First-principles data

MgHg₂Te₃ in #9 | r2SCAN + SOC (remark: The undoped crystal's own electrons and holes change the coefficient by 10 μV/K or more up to 10¹⁸ per cm³ at 600 K and up to 10¹⁹ at 900 K, and the second set's often at heavier doping and lower temperature too. Those values, of which some even have their sign reversed, hang on the gap, and on giving electrons and holes the same relaxation time. r2SCAN usually makes a gap too narrow. HSE06 gives these bands a gap of 0.77 eV) | intrinsic Seebeck coefficient at 300 K -594 uV/K | intrinsic Seebeck coefficient at 600 K -286 uV/K | intrinsic Seebeck coefficient at 900 K -188 uV/K